Calculated properties

crystal & space group & functional & result & observed \\
\hline
HfTiIr & Imma, #74 & PBEsol+DMFT & Sommerfeld coefficient γ 5.916 mJ/(mol K²) & - \\
Sc$_2$Ge$_5$ & Pmmn, #59 & PET-MAD, harmonic, on a structure that the potential relaxed and DFT didn't & upper-to-lower edge frequency ratio of the lowest phonon band gap (machine-learning potential, 1 if no gap) 1; zero-point energy from a machine-learned potential 30.0 meV/atom; S$_{vib}$ (298 K, MLIP) 235.9 J/(mol K) & - \\
LaZnAsSe & R-3m & r2SCAN+rVV10 & entropy of lattice vibrations at 50 K 23.6 J/(mol K); entropy of lattice vibrations at 100 K 64.0 J/(mol K); entropy of lattice vibrations at 200 K 122.8 J/(mol K); entropy of lattice vibrations at 298 K 160.4 J/(mol K); entropy of lattice vibrations at 600 K 228.8 J/(mol K); entropy of lattice vibrations at 1000 K 279.6 J/(mol K) & - \\
Sr2Pt4CuAs3 & P-4m2 & r²SCAN & energy above the convex hull 68 meV/atom; cohesive energy E$_c$ 4.67 eV atom⁻¹; electronic density of states at the Fermi level N(E$_F$) 0.42 per eV per atom; Sommerfeld parameter γ from the bare DOS at E$_F$ 9.9 mJ/(mol K²); theoretical density 10.63 g/cm³; formation energy per atom including spin-orbit coupling -0.759 eV atom⁻¹ & - \\
NiCoS$_2$ & P-4m2, #115 & PBEsol+DMFT & Sommerfeld coefficient γ 15.872 mJ/(mol K²) & - \\
NaOH·H$_2$O & Pbca, #61 & r2SCAN+rVV10 & constant-volume heat capacity at 50 K 14.4 J/(mol K); constant-volume heat capacity at 100 K 37.8 J/(mol K); constant-volume heat capacity at 200 K 64.2 J/(mol K); constant-volume heat capacity at 298 K 79.2 J/(mol K); constant-volume heat capacity at 600 K 105.0 J/(mol K); constant-volume heat capacity at 1000 K 121.2 J/(mol K) & heat capacity = 21.55 cal/(mol K) for NaOH(H2O) (298.15 K) \\
Pt$_2$AuIn$_2$ & Immm, #71 & r²SCAN & energy above the convex hull 104 meV/atom; cohesive energy E$_c$ 4.31 eV atom⁻¹; electronic density of states at the Fermi level N(E$_F$) 0.34 per eV per atom; Sommerfeld parameter γ from the bare DOS at E$_F$ 4.00 mJ/(mol K²); theoretical density 14.45 g/cm³; formation energy per atom including spin-orbit coupling -0.368 eV atom⁻¹ & - \\
YTa$_6$C$_3$S$_6$ & C2/m, #12 & r²SCAN & energy above the convex hull 9 meV/atom; cohesive energy E$_c$ 7.00 eV atom⁻¹; electronic density of states at the Fermi level N(E$_F$) 0.23 per eV per atom; Sommerfeld parameter γ from the bare DOS at E$_F$ 8.8 mJ/(mol K²); theoretical density 8.69 g/cm³; formation energy per atom including spin-orbit coupling -1.222 eV atom⁻¹ & - \\